r2SCAN+rVV10 gives the 119Sn Mössbauer parameters of Sn₃La₈Sb₃ in C2 a mean isomer shift δ with respect to CaSnO₃ or SnO₂ of 1.91 mm/s. r2SCAN meta-GGA predicts that the 119Sn Mössbauer parameters of Sn₄Cu₂Sr₃ in C2/m has a mean isomer shift δ with respect to CaSnO₃ or SnO₂ of 1.92 mm/s. r2SCAN meta-GGA gives the 119Sn Mössbauer spectrum of PdPtSn2 in P21/m a mean isomer shift δ with respect to CaSnO₃ or SnO₂ of 2.01 mm/s. r2SCAN meta-GGA predicts that the 119Sn Mössbauer parameters of Sn₃Co₂S₃ in R-3 has a mean isomer shift δ with respect to CaSnO₃ or SnO₂ of 2.31 mm/s. r2SCAN meta-GGA gives the 119Sn Mössbauer parameters of Sn₃Rh₄YLa₂ in P-4m2 a mean isomer shift δ with respect to CaSnO₃ or SnO₂ of 1.66 mm/s.